Ca2YIn9 in P4/mmm
functional: DFT-r2SCAN
unit cell volume (Z = 1): 303.1 Å³
volume per atom: 25.26 Å³

Au2 Na2 S5 Se1 in C2, #5
functional: DFT-HSE06
cell volume V (20 atoms): 523.9 Å³

K2 O6 Pa1 Sb1 in Fm-3m, #225
functional: r2SCAN+rVV10
unit-cell volume: 573.6 Å³
number of atoms in the cell: 40

Al1 Os2 Ta1 in Fm-3m, #225
functional: DFT-PBEsol
unit cell volume: 234.8 Å³
number of formula units Z: 4

germanium dioxide in Fdd2, #43
functional: DFT-r2SCAN
conventional cell volume: 1233 Å³
number of formula units Z: 24

Cd1 Mg1 O3 Zn1 in Cmc21, #36
functional: DFT-PBEsol
volume of the unit cell: 314.1 Å³
number of formula units Z: 4

CrRu3 in P63/mmc
functional: DFT-PBEsol
conventional cell volume (16 atoms): 206.3 Å³

Se1 Te3 Zn4 in P-43m, #215
functional: r2SCAN+rVV10
unit-cell volume: 213.2 Å³
number of formula units Z: 1
volume per atom: 26.65 Å³

wolframite-type gallium niobate
functional: DFT-PBEsol
volume of the conventional unit cell (12 atoms): 127.1 Å³

Al12 W1 in Im-3, #204
functional: PET-OMat-S (machine-learned potential)
volume of the conventional unit cell: 437.9 Å³
number of atoms in the cell: 26
volume per atom: 16.84 Å³

CaHf2Ir2 in I4/mmm
functional: DFT-r2SCAN
cell volume V: 219.4 Å³
number of atoms in the cell: 10
volume per atom: 21.94 Å³

Nb3 Sn2 Ti3 in R32, #155
functional: DFT-r2SCAN
volume of the unit cell (hexagonal axes, Z = 3): 439.4 Å³
volume per atom: 18.31 Å³

Cd1 Pb1 Se2 in P-4m2, #115
functional: DFT-r2SCAN
conventional cell volume (Z = 1): 136.5 Å³
volume per atom: 34.14 Å³

Al1 Au2 Ga1 Y1 in P4/nmm, #129
functional: PET-MAD-S 1.6 (machine-learned potential)
unit cell volume (10 atoms): 194.3 Å³

Cu9 Ti1 in C2/m, #12
functional: DFT-r2SCAN
unit cell volume (Z = 2): 239.2 Å³

B1 In1 N1 Sb1 in P3m1, #156
functional: PET-OMat-S (machine-learned potential)
conventional cell volume (4 atoms): 71.23 Å³

In1 Te3 Y1 in Cc, #9
functional: DFT-PBE
unit cell volume (20 atoms): 750.9 Å³

Ge2 Pb1 S1 Se2 in P3m1, #156
functional: PET-MAD-S 1.6 (machine-learned potential)
volume of the conventional unit cell: 295.2 Å³
number of formula units Z: 2

Bi1 Ca1 O3 in R-3, #148
functional: DFT-r2SCAN
volume of the conventional unit cell (hexagonal axes, Z = 6): 452.1 Å³
volume per atom: 15.07 Å³

TiS2 in C2/m
functional: DFT-r2SCAN
unit cell volume (24 atoms): 530.3 Å³

Ca3Cu2O5 in Immm
functional: DFT-r2SCAN
unit cell volume: 242.0 Å³
number of formula units Z: 2

Eu1 Hg1 Pb1 in P63mc, #186
functional: DFT-PBEsol
cell volume: 166.8 Å³
number of atoms in the cell: 6

B1 Ho4 S3 in R-3m, #166
functional: DFT-r2SCAN
cell volume V (hexagonal axes): 487.7 Å³
number of formula units Z: 3

Ga1 La1 Se2 in Pm, #6
functional: r2SCAN+rVV10
volume of the unit cell (Z = 1): 98.36 Å³
volume per atom: 24.59 Å³